DFT results

Ga4SbP3 (space group P-43m) was studied in PBE+D3, where its volume of the conventional unit cell equals 181.7 Å³ and its number of atoms in the cell equals 8.
Sr2Mg2ZnCu3Si4 (space group Cm) was studied in DFT-PBEsol, where its volume of the conventional unit cell (24 atoms) equals 436.0 Å³ and its volume per atom equals 18.17 Å³.
B4O3N2 (space group Cmcm) was studied in DFT-r2SCAN, where its volume of the conventional unit cell equals 352.1 Å³ and its number of formula units Z equals 4.
NaCaCdInBr6 (space group R3) was studied in DFT-PBEsol, where its volume of the conventional unit cell (hexagonal axes) equals 933.1 Å³ and its number of atoms in the cell equals 30.
Within r²SCAN+rVV10, KY2PaO6 (space group P-3m1) is found to have a volume of the conventional unit cell (10 atoms) of 144.5 Å³.
Within SevenNet-0 (machine-learned potential), SrGe2 (space group I41/amd) is found to have a volume of the conventional unit cell (12 atoms) of 317.7 Å³ and a volume per atom of 26.47 Å³.
Within DFT-r2SCAN, Ca3Al3N5 (space group P-1) is found to have a volume of the conventional unit cell (22 atoms) of 289.7 Å³.
Within DFT (LDA), TiAl2Ge (space group I-4m2) is found to have a volume of the conventional unit cell of 118.2 Å³ and a number of formula units Z of 2.